Formula, Space group, System, Method, Remark, Electronic heat capacity coefficient γ [mJ/(mol K²)]
cobalt monoaluminide (CoAl), P3m1, "(112̄0) surface, 5.3 Å slab", PBEsol+DMFT, -, 28.14
CoNi₄, I4/m, "(110) surface, 11.6 Å slab", PBEsol+DMFT, -, 133.05
MgNb₂B₆, P6/mmm, -, PBEsol+DMFT, -, 4.131
Co2ZrGe2, I4/mmm, +0.8% biaxial strain in the (110) plane, PBEsol+DMFT, -, 9.615
Ni₂Al₂Se₅, P3̄m1, -, PBEsol+DMFT, not the ground state, 13.761
Co3Ir2Si5, C2/m, "+1.6% uniaxial strain along [100], other dimensions held", PBEsol+DMFT, -, 17.58
NiCu₄, I4/m, -, PBEsol+DMFT, -, 6.535
Ta₂AlCo₅, C222, -, PBEsol+DMFT, -, 40.608
MnFe₂Ni, R3̄m, -, PBEsol+DMFT, -, 32.712
Co, P6/mmm, "(0001) surface, 8.8 Å film", PBEsol+DMFT, -, 19.33
ordered TiSi₀.₅Ge₀.₅, Amm2, -, PBEsol+DMFT, -, 1.826
Pt₆Pd₅Si, Cmmm, -, PBEsol+DMFT, -, 32.71
WNiCoCu, F-43m, -, PBEsol+DMFT, -, 16.972
LaY₂Fe₉, R3̄m, -, PBEsol+DMFT, -, 345.7
Ta₂Nb₃Au, Cmmm, -, PBEsol+DMFT, -, 13.842
ordered Hf₀.₆Ti₀.₄N, I4/mmm, -, PBEsol+DMFT, -, 2.116
Ru₂Pt₃, R3̄m, -, PBEsol+DMFT, -, 13.395
NbPt₄SSe₉, P3m1, -, PBEsol+DMFT, -, 11.84
Zr₂V₂C₃N, R3̄m, -, PBEsol+DMFT, -, 13.824
Zr3CrAl2C2, P-3m1, on the lattice of Zr3NbAl2C2, PBEsol+DMFT, -, 12.280
titanium(IV) selenide (TiSe2), P4₂/mnm, -, PBEsol+DMFT, -, 0.561
TaCo2, Fd-3m, "-4.5% uniaxial strain along [111], other dimensions held", PBEsol+DMFT, -, 16.443
WV₂S₂Se₄, P3m1, shear strain of +3% between the [112̄0] and [11̄00] directions, PBEsol+DMFT, -, 27.756
Nb₂Co, I4/mmm, -, PBEsol+DMFT, -, 18.651